DFT results

Cs₄Mo₂O₇(O₂) (P1) by r2SCAN+U => volume of the conventional unit cell (60 atoms) 1347 Å³, volume per atom 22.45 Å³
perovskite NaOsO₃ by PBE => volume of the conventional unit cell 222.2 Å³, number of formula units Z 4
Ni₂RhAl₃ (P3m1) by r2SCAN => volume of the conventional unit cell 78.44 Å³, number of formula units Z 1
AgAlGeSeS₃ (P1) by WC => volume of the conventional unit cell 155.9 Å³, number of formula units Z 1, volume per atom 22.27 Å³
HfPdSi (Pnma) by HSE12 => volume of the conventional unit cell 192.2 Å³, number of formula units Z 4
SiTe (Cmc21) by r2SCAN+rVV10 => volume of the conventional unit cell (8 atoms) 229.8 Å³, volume per atom 28.73 Å³
Hf₄C₃O (Cmmm) by r2SCAN => volume of the conventional unit cell 197.0 Å³, number of atoms in the cell 16
Cu₃TaTe₃S (R3m) by r2SCAN+rVV10 => volume of the conventional unit cell (hexagonal axes) 584.9 Å³, number of atoms in the cell 24
CsSb₂F₇ (C2/c) by r2SCAN => volume of the conventional unit cell (Z = 4) 732.4 Å³
ScTaO₄ (scandium tantalate) (Cmc2₁) by SevenNet-l3i5 (machine-learned potential) => volume of the conventional unit cell (24 atoms) 314.4 Å³, volume per atom 13.10 Å³
sillenite-type Bi₁₂VO₂₀ by r2SCAN+U => volume of the conventional unit cell 1078 Å³, number of formula units Z 2
Cd23PtSe24 (Cm) by HSE06 => volume of the conventional unit cell 2322 Å³, number of atoms in the cell 96
Hf2ZrGeO8 (Pm) by PBEsol => volume of the conventional unit cell 230.2 Å³, number of formula units Z 1
RaSrPd₂O₆ (P3m1) by HSE06 => volume of the conventional unit cell 150.7 Å³, number of formula units Z 1
Nb₄AlC₃ MAX phase by r2SCAN => volume of the conventional unit cell (16 atoms) 207.5 Å³
BAl3P2Sb2 (Cm) by r2SCAN => volume of the conventional unit cell 353.1 Å³, number of atoms in the cell 16
IrZn (P6₃/mmc) by r2SCAN => volume of the conventional unit cell 110.8 Å³, number of formula units Z 4
KLi₂Bi (Pmmn) by PBEsol => volume of the conventional unit cell 226.7 Å³, number of formula units Z 2, volume per atom 28.34 Å³
PdAgGa₂ (P2₁) by r2SCAN => volume of the conventional unit cell (8 atoms) 126.2 Å³
columbite calcium metaniobate by vdW-DF3-opt2 => volume of the conventional unit cell 451.4 Å³, number of formula units Z 4
Cu₂₄CrSn₃W₄S₃₂ (I-42m) by r2SCAN => volume of the conventional unit cell (Z = 2) 2374 Å³
Sr3Ce2UP6 (C2/m) by r2SCAN+rVV10 => volume of the conventional unit cell 633.4 Å³, number of atoms in the cell 24
Li₂In₂SiSe₆ (Cc) by r2SCAN => volume of the conventional unit cell 1137 Å³, number of formula units Z 4
TlLaSnTe₃ (Imm2) by r2SCAN+rVV10 => volume of the conventional unit cell 421.9 Å³, number of atoms in the cell 12, volume per atom 35.16 Å³
Ba5Bi2OTe (P4/mmm) by LAK => volume of the conventional unit cell (9 atoms) 371.7 Å³, volume per atom 41.30 Å³
ScCd₂SbO₆ (Fm-3m) by MACE-MPA-0 (machine-learned potential) => volume of the conventional unit cell 519.4 Å³, number of atoms in the cell 40
Zn₄SnGeSi₂O₁₂ (R3) by MACE-MPA-0 (machine-learned potential) => volume of the conventional unit cell (hexagonal axes) 615.8 Å³, number of formula units Z 3, volume per atom 10.26 Å³
InTiPt₆ (P4/mmm) by PET-MAD-S 1.6 (machine-learned potential) => volume of the conventional unit cell (Z = 1) 125.4 Å³
Cs₂As₂TeSSe₄ (P1) by r2SCAN => volume of the conventional unit cell 364.1 Å³, number of formula units Z 1, volume per atom 36.41 Å³
Be₉MgGa₂ (P-62m) by PET-OMAD-S (machine-learned potential) => volume of the conventional unit cell 131.8 Å³, number of atoms in the cell 12
KMgAgSe₂ (P2/c) by PET-OMat-S (machine-learned potential) => volume of the conventional unit cell 290.8 Å³, number of formula units Z 2
Ge₃N₄ (germanium nitride) (I-43d) by PET-OMat-S (machine-learned potential) => volume of the conventional unit cell (28 atoms) 326.1 Å³